Ba(NH3)(BH4)2 (Pnma), p-type carriers by r²SCAN + spin-orbit coupling (remark: The holes are so heavy that they may hop rather than move in bands, which the calculation assumes) => (S²σ/τ)_max at T = 300 K 9.6 ×10¹⁰ W/(m K² s), (S²σ/τ)_max at T = 600 K 8.3 ×10¹⁰ W/(m K² s), (S²σ/τ)_max at T = 900 K 7.2 ×10¹⁰ W/(m K² s)
ErAgGe (P-62m), electrons by r²SCAN + spin-orbit coupling (remark: The undoped crystal's own electrons and holes change the coefficient by 10 μV/K or more up to 10²⁰ per cm³ at 300 K, up to 10²¹ at 600 K and up to 10²¹ at 900 K, and the second set's often at heavier doping and lower temperature too. Those values hang on the overlap, and on giving electrons and holes the same relaxation time. r2SCAN can close a real gap. In the DFT code and without spin-orbit coupling, HSE06 gives these bands no gap) => (S²σ/τ)_max at T = 300 K 1.9 ×10¹⁰ W/(m K² s), (S²σ/τ)_max at T = 600 K 4.6 ×10¹⁰ W/(m K² s), (S²σ/τ)_max at T = 900 K 8.2 ×10¹⁰ W/(m K² s)
BaGe2S5 (Fd-3m), electrons as charge carriers by r²SCAN + spin-orbit coupling => (S²σ/τ)_max at T = 300 K 11 ×10¹⁰ W/(m K² s), (S²σ/τ)_max at T = 600 K 17 ×10¹⁰ W/(m K² s), (S²σ/τ)_max at T = 900 K 24 ×10¹⁰ W/(m K² s)
Li4Ta3NbO12 (R3), electrons as charge carriers by HSE06 + spin-orbit coupling => (S²σ/τ)_max at T = 300 K 23 ×10¹⁰ W/(m K² s), (S²σ/τ)_max at T = 600 K 35 ×10¹⁰ W/(m K² s), (S²σ/τ)_max at T = 900 K 36 ×10¹⁰ W/(m K² s)
ScNb3(PO4)6 (R3), p-type carriers by r²SCAN + spin-orbit coupling (remark: The holes are so heavy that they may hop rather than move in bands, which the calculation assumes) => (S²σ/τ)_max at T = 300 K 7.7 ×10¹⁰ W/(m K² s), (S²σ/τ)_max at T = 600 K 7.3 ×10¹⁰ W/(m K² s), (S²σ/τ)_max at T = 900 K 6.8 ×10¹⁰ W/(m K² s)
langasite (P3), p-type carriers by HSE06 + spin-orbit coupling (remark: The holes are so heavy that they may hop rather than move in bands, which the calculation assumes) => (S²σ/τ)_max at T = 300 K 11 ×10¹⁰ W/(m K² s), (S²σ/τ)_max at T = 600 K 13 ×10¹⁰ W/(m K² s), (S²σ/τ)_max at T = 900 K 12 ×10¹⁰ W/(m K² s)
AgCuZrTe3 (C2/m), p-type carriers by HSE06 + spin-orbit coupling => (S²σ/τ)_max at T = 300 K 3.5 ×10¹⁰ W/(m K² s), (S²σ/τ)_max at T = 600 K 12 ×10¹⁰ W/(m K² s), (S²σ/τ)_max at T = 900 K 24 ×10¹⁰ W/(m K² s)
LaTiAsO2 (Cmcm), p-type carriers by HSE06 + spin-orbit coupling => (PF/τ)_max (300 K, abs(S) ≥ 100 μV/K) 6.8 ×10¹⁰ W/(m K² s)
CaVSbO6 (P-31c), p-type carriers by r²SCAN + spin-orbit coupling (remark: The holes are so heavy that they may hop rather than move in bands, which the calculation assumes) => (S²σ/τ)_max at T = 300 K 21 ×10¹⁰ W/(m K² s), (S²σ/τ)_max at T = 600 K 23 ×10¹⁰ W/(m K² s), (S²σ/τ)_max at T = 900 K 23 ×10¹⁰ W/(m K² s)
MgHg2CdS4 (I-42m), electrons as charge carriers by r²SCAN + spin-orbit coupling => (S²σ/τ)_max at T = 300 K 1.5 ×10¹⁰ W/(m K² s), (S²σ/τ)_max at T = 600 K 4.1 ×10¹⁰ W/(m K² s), (S²σ/τ)_max at T = 900 K 7.5 ×10¹⁰ W/(m K² s)
BaGa4O7 (Pmn2_1), p-type carriers by r²SCAN + spin-orbit coupling => (S²σ/τ)_max at T = 300 K 7.3 ×10¹⁰ W/(m K² s), (S²σ/τ)_max at T = 600 K 9.1 ×10¹⁰ W/(m K² s), (S²σ/τ)_max at T = 900 K 9.4 ×10¹⁰ W/(m K² s)
Mg3CdTe4 (P-4m2), electrons as charge carriers by r²SCAN + spin-orbit coupling => (PF/τ)_max (600 K, abs(S) ≥ 100 μV/K) 4.6 ×10¹⁰ W/(m K² s)
rubidium hexachloroplumbate (Fm-3m), electrons as charge carriers by HSE06 + spin-orbit coupling => (S²σ/τ)_max at T = 300 K 2.6 ×10¹⁰ W/(m K² s), (S²σ/τ)_max at T = 600 K 6.9 ×10¹⁰ W/(m K² s), (S²σ/τ)_max at T = 900 K 12 ×10¹⁰ W/(m K² s)
wurtzite-stannite copper zinc silicon selenide, electrons as charge carriers by r²SCAN + spin-orbit coupling => (S²σ/τ)_max at T = 300 K 3.3 ×10¹⁰ W/(m K² s), (S²σ/τ)_max at T = 600 K 13 ×10¹⁰ W/(m K² s), (S²σ/τ)_max at T = 900 K 29 ×10¹⁰ W/(m K² s)
zirconium molybdate (P-3m1), electrons as charge carriers by r²SCAN + spin-orbit coupling => (S²σ/τ)_max at T = 300 K 14 ×10¹⁰ W/(m K² s), (S²σ/τ)_max at T = 600 K 34 ×10¹⁰ W/(m K² s), (S²σ/τ)_max at T = 900 K 50 ×10¹⁰ W/(m K² s)
Zn3BeTe4 (I-42m), p-type carriers by r²SCAN + spin-orbit coupling => (S²σ/τ)_max at T = 300 K 5.7 ×10¹⁰ W/(m K² s), (S²σ/τ)_max at T = 600 K 17 ×10¹⁰ W/(m K² s), (S²σ/τ)_max at T = 900 K 32 ×10¹⁰ W/(m K² s)